Computed values

Task: estimate the LDA result for the titanium rhodium nickel boride TiRh2NiB [P4/mmm].
Answer: unit cell volume (5 atoms) 60.64 Å³

Task: estimate the r²SCAN result for the gadolinium zirconium oxide GdZrO4 [P-1].
Answer: volume of the unit cell 299.0 Å³ and number of formula units Z 4

Q: What does LDA give for the tungsten niobium silicide WNbSi4 [C2/m]?
A: The unit cell volume is 164.2 Å³, the number of atoms in the cell is 12 and the volume per atom is 13.68 Å³.

Q: What does PET-OMAD-S (machine-learned potential) give for La4O4SeS [C2/m]?
A: The unit cell volume (Z = 2) is 399.1 Å³.

Task: estimate the PBEsol result for pyrite-type RhO2.
Answer: unit cell volume (Z = 4) 111.5 Å³

Q: What does rVV10 give for intermetallic CeAl2 [Fd-3m]?
A: The conventional cell volume is 506.9 Å³ and the number of formula units Z is 8.

Task: estimate the MACE-MPA-0 (machine-learned potential) result for TaCu [R-3m].
Answer: cell volume (hexagonal axes) 91.62 Å³, number of atoms in the cell 6 and volume per atom 15.27 Å³

Task: estimate the r²SCAN result for the yttrium thorium nitride Y4ThN5 [C2/m].
Answer: unit cell volume (20 atoms) 304.8 Å³

Task: estimate the SevenNet-0+D3(BJ) (machine-learned potential) result for Cd2HgS2Se [Imm2].
Answer: conventional cell volume 319.7 Å³ and number of atoms in the cell 12

Q: What does PBEsol give for B-Ta2O5?
A: The unit cell volume is 335.9 Å³ and the number of formula units Z is 4.

Q: What does HSE06 give for PbSnGe2CSi3 [Pm]?
A: The unit cell volume is 174.6 Å³ and the number of atoms in the cell is 8.

Q: What does MACE-MPA-0 (machine-learned potential) give for TlHg2LiSe2O2 [C2]?
A: The unit-cell volume (Z = 2) is 347.9 Å³.